Simulation summary

compound & symmetry & method & remark & result \\
\hline
Fe6RhIr & P4/mmm, #123 & r²SCAN & - & cell volume V (8 atoms) 101.3 Å³; volume per atom 12.66 Å³ \\
Pt2Au2Cu3 & P-1, #2 & GGA-PBEsol & doubtful: it relaxed to a cell whose proportions differ from the given one's by over 8% & cell volume (7 atoms) 99.05 Å³; volume per atom 14.15 Å³ \\
Li2SiSe3 & Cc, #9 & LDA & - & unit cell volume (24 atoms) 523.8 Å³ \\
Na2ZnPt2O6 & C2/m, #12 & r²SCAN & - & volume of the unit cell 263.8 Å³; number of atoms in the cell 22; volume per atom 11.99 Å³ \\
Cs6Cu3FeTa2Se4S8 & Fddd, #70 & r²SCAN & - & volume of the conventional unit cell (192 atoms) 6060 Å³ \\
Ba3Rh(CN)3 & P63/m & r²SCAN & - & cell volume 433.0 Å³; number of formula units Z 2 \\
Ti2NbCu6 & P6/mmm, #191 & MS2 & - & cell volume 117.5 Å³; number of atoms in the cell 9; volume per atom 13.06 Å³ \\
LiPd7 & Fm-3m, #225 & r²SCAN & - & unit cell volume 466.6 Å³; number of atoms in the cell 32 \\
Li2TaNbO6 & Amm2, #38 & MACE-MPA-0 (machine-learned potential) & - & volume of the unit cell (20 atoms) 293.9 Å³ \\
PrIrSi & P4/nmm, #129 & PET-OMat-S (machine-learned potential) & - & cell volume (Z = 2) 126.3 Å³ \\
YBiIrO5 & P21/c & r2SCAN+rVV10 & - & cell volume V (Z = 4) 410.2 Å³ \\
VIr2TeSe5 & Cm, #8 & GGA-PBEsol & - & unit cell volume (Z = 2) 360.1 Å³; volume per atom 20.00 Å³ \\